Simulation summary

DFT-LDA run on In2CoNiSb2 (space group R3m), +1% biaxial strain in the (10-10) plane, other dimensions held finished: density of states within about 0.2 eV of the Fermi level = 0.420 states/eV per atom
DFT (PBEsol) run on Ti2CrZn (space group P4/mmm, #123), (110) surface, film thickness 4.3 Å finished: density of states within about 0.2 eV of the Fermi level = 1.084 states/eV per atom
DFT (PBEsol) run on Mo2RhNi (space group Pmmm, #47) finished: density of states within about 0.2 eV of the Fermi level = 0.787 states/eV per atom, mean Fermi velocity = 3.665 10⁵ m/s, shear modulus (Hill average) = 129.6 GPa, Young's modulus (Hill average) = 336.8 GPa, Poisson's ratio (Hill average) = 0.299, longitudinal speed of sound in a polycrystal = 6.459 km/s
LAK run on TaCu (space group P4/mmm) finished: density of states within about 0.2 eV of the Fermi level = 0.800 states/eV per atom, mean Fermi velocity = 5.008 10⁵ m/s
DFT (PBEsol) run on Ta3Cr5 (space group P4/mmm, #123) finished: density of states within about 0.2 eV of the Fermi level = 0.607 states/eV per atom
DFT (PBEsol) run on ZrAl3-type MnPd3 (remark: not the ground state) finished: density of states within about 0.2 eV of the Fermi level = 0.974 states/eV per atom, spin polarisation near the Fermi level = 7.94 %, largest spin moment on one atom = 3.954 μB; vs experiment: ordered moment = 4.1 μB (long-period Cu3Au-type superlattice, powder, for Mn, neutron diffraction)
r2SCAN meta-GGA run on full-Heusler HfPd2Sn finished: density of states within about 0.2 eV of the Fermi level = 0.378 states/eV per atom, mean Fermi velocity = 5.708 10⁵ m/s
BLYP run on ZnGaSn (space group Fmmm, #69) finished: density of states within about 0.2 eV of the Fermi level = 0.378 states/eV per atom